First-principles data

crystal; symmetry; method; Zn quadrupolar coupling constant CQ (absolute value) [MHz]; highest pure quadrupole resonance frequency of zinc [MHz]; main component Vzz of the EFG tensor at S [×10²¹ V/m²]; (Vxx − Vyy)/Vzz at the S site; S quadrupolar coupling constant CQ (absolute value) [MHz]; highest pure quadrupole resonance frequency of sulfur [MHz]
CuZnS2; P-4m2; r2SCAN; 2.52; 0.756; 1.82; 0.07; 3.06; 1.53